Simulation summary

We ran HISS on ordered Hg0.75Zn0.25Se0.25Te0.75 (Pmm2) and found that its calculated band gap is 0.66 eV.
We ran r2SCAN+U on NiTiTeO6 (P-31c) and found that its convex hull distance ΔE_hull is 56 meV atom⁻¹, its crystallographic density D_x is 5.56 g/cc and its spin-orbit-corrected formation energy per atom is -1.849 eV atom⁻¹.
We ran MS1 on a neutral Ge monovacancy (V_Ge) (site 4 of 5) in ordered GeS0.4Se0.2Te0.4 (P1) (supercell size: 50 atoms) and found that its calculated gap between the highest occupied and lowest unoccupied levels is 0.000 eV.
When intermetallic NdAgSn (P63mc) is calculated with r2SCAN, the DOS(E_F) (with SOC) is 0.13 per eV per atom.
We ran r2SCAN on intermetallic TaNbPtAu (P4mm) and found that its magnitude of e²qQ/h at the Nb site is 5.95 MHz and its highest Nb NQR frequency is 0.991 MHz.
We ran r2SCAN+D3(BJ) on C8H5IN4 (P-1) (under 3 GPa) and found that its atomic volume is 10.4 Å³ per atom.
When intermetallic LiNbRhIn (F-43m) is calculated with r2SCAN, the convex hull distance ΔE_hull is 0.0 meV atom⁻¹, the cohesive energy is 4.41 eV atom⁻¹ and the crystallographic density D_x is 8.39 g/cc.
We ran RPA@r2SCAN on hexagonal zirconium(II) oxide (P-62m) and found that its formation energy per atom is -2.86 eV atom⁻¹.